RPBE gives NaNi2Ge2(001) (space group No. 139) (remark: relaxed again to a volume 9% larger than its try's) an E_ads(H) from RPBE of 0.17 eV, an OH adsorption energy (RPBE) of -0.39 eV and a ΔE_H* − ΔE_OH* from RPBE of 0.56 eV.
RPBE gives HoIrSi(101) (space group No. 62) an E_ads(H) from RPBE of -0.73 eV, an E_ads(S) from RPBE of -2.32 eV and a difference in energy of adsorption (H minus S) at the GGA-RPBE level of 1.59 eV.
RPBE predicts that PdAs2(100) (space group No. 205) has an E_ads(H) from RPBE of 0.02 eV.
RPBE gives YbMg2Bi2(11-21) (space group No. 164) (remark: relaxed again to a volume 8% larger than its try's) an E_ads(H) from RPBE of -0.49 eV.